{"compound": "GaAl2As3", "space_group": "P3m1", "method": "GFN1-xTB (tight binding)", "unit cell volume (Z = 1) [Å³]": 134.6}
{"compound": "Nb3As", "space_group": "Pm-3n", "method": "DFT-LDA", "unit cell volume (Z = 2) [Å³]": 131.1, "volume per atom [Å³]": 16.39}
{"compound": "SrSnO3", "space_group": "R-3c", "method": "LAK", "unit cell volume (hexagonal axes, Z = 6) [Å³]": 404.9}
{"compound": "Hg2Cd5S4Se3", "space_group": "R3m", "method": "PET-OMAD-S (machine-learned potential)", "unit cell volume (hexagonal axes) [Å³]": 1106, "number of formula units Z": 3}
{"compound": "CuAu2Sn4", "space_group": "P-1", "method": "SevenNet-0 (machine-learned potential)", "unit cell volume (7 atoms) [Å³]": 162.6}
{"compound": "Y3Ir2AuZn3", "space_group": "P-62m", "method": "r2SCAN meta-GGA", "unit cell volume [Å³]": 174.7, "number of atoms in the cell": 9}
{"compound": "K2CdSnS4", "space_group": "C2", "method": "r2SCAN meta-GGA", "unit cell volume [Å³]": 458.7, "number of atoms in the cell": 16}
{"compound": "ZrSHCl", "space_group": "R3m", "method": "rev-vdW-DF2", "unit cell volume (hexagonal axes, 12 atoms) [Å³]": 202.0}
{"compound": "C7H6HgI2N2", "space_group": "P21/c", "method": "r2SCAN+rVV10", "unit cell volume [Å³]": 1053, "number of formula units Z": 4}
{"compound": "Np3Rh3Ga8", "space_group": "Imm2", "method": "r2SCAN meta-GGA", "unit cell volume [Å³]": 503.7, "number of atoms in the cell": 28, "volume per atom [Å³]": 17.99}
{"compound": "B2 ScRu", "method": "DFT (PBEsol)", "unit cell volume (Z = 1) [Å³]": 31.71}
{"compound": "cubic Cs2AgBiCl6", "method": "HSE06 hybrid DFT", "unit cell volume (Z = 4) [Å³]": 1304, "volume per atom [Å³]": 32.60}
{"compound": "half-Heusler LiZnAs", "space_group": "F-43m", "method": "vdW-DF-C09", "unit cell volume [Å³]": 209.2, "number of atoms in the cell": 12}
{"compound": "GaAl4As5", "space_group": "I-4m2", "method": "GFN1-xTB (tight binding)", "unit cell volume [Å³]": 442.8, "number of atoms in the cell": 20, "volume per atom [Å³]": 22.14}
{"compound": "Zn2Al7", "space_group": "P-31m", "method": "r2SCAN meta-GGA", "unit cell volume [Å³]": 141.4, "number of formula units Z": 1, "volume per atom [Å³]": 15.71}
{"compound": "kesterite-type Cu2ZnSiTe4", "method": "HSEsol", "unit cell volume [Å³]": 415.7, "number of atoms in the cell": 16}
{"compound": "Li3Rh2Sn3", "space_group": "R3m", "method": "r2SCAN meta-GGA", "unit cell volume (hexagonal axes) [Å³]": 393.4, "number of atoms in the cell": 24}
{"compound": "SrMgAu2Al2", "space_group": "P-3m1", "method": "DFT (PBEsol)", "unit cell volume (6 atoms) [Å³]": 127.7}
{"compound": "FrCs2I3Cl6", "space_group": "C2/m", "method": "DFT (PBEsol)", "unit cell volume (24 atoms) [Å³]": 833.8, "volume per atom [Å³]": 34.74}
{"compound": "TiMo3", "space_group": "P4/mmm", "method": "DFT-LDA", "unit cell volume (4 atoms) [Å³]": 60.05, "volume per atom [Å³]": 15.01}
{"compound": "CdSnAs2", "space_group": "R-3m", "method": "DFT-LDA", "unit cell volume (hexagonal axes, Z = 3) [Å³]": 264.7}
{"compound": "Cd2Zn2TeSe3", "space_group": "Fmm2", "method": "MACE-MPA-0+D3(BJ) (machine-learned potential)", "unit cell volume [Å³]": 866.4, "number of atoms in the cell": 32}
{"compound": "LiCa3VO6", "space_group": "R-3c", "method": "PBE+U", "unit cell volume (hexagonal axes, Z = 6) [Å³]": 783.4}
{"compound": "KCuS", "space_group": "Cmcm", "method": "r2SCAN+D3(BJ)-ATM", "unit cell volume [Å³]": 354.3, "number of formula units Z": 4}
{"compound": "CSi3", "space_group": "P3m1", "method": "r2SCAN meta-GGA", "unit cell volume (Z = 2) [Å³]": 117.9}
{"compound": "FeCoNi", "space_group": "Pmm2", "method": "EAM (force field)", "unit cell volume (6 atoms) [Å³]": 67.33, "volume per atom [Å³]": 11.22}
{"compound": "Nb22Cd5C22", "space_group": "I4/mmm", "method": "r2SCAN meta-GGA", "unit cell volume (Z = 2) [Å³]": 1213}
{"compound": "wurtzite-stannite Cu2ZnGeSe4", "method": "DFT-LDA", "unit cell volume [Å³]": 337.7, "number of formula units Z": 2}
{"compound": "MgCrRh2", "space_group": "P4/mmm", "method": "r2SCAN meta-GGA", "unit cell volume [Å³]": 56.56, "number of atoms in the cell": 4}
{"compound": "orthorhombic Ag2CrO4", "method": "vdW-DF2", "unit cell volume (Z = 4) [Å³]": 429.8}
{"compound": "kesterite-type Cu2ZnGeTe4", "method": "r2SCAN+rVV10", "unit cell volume [Å³]": 428.0, "number of formula units Z": 2}
{"compound": "CoAg", "space_group": "R-3m", "method": "DFT (PBE)", "unit cell volume (hexagonal axes, Z = 3) [Å³]": 87.56, "volume per atom [Å³]": 14.59}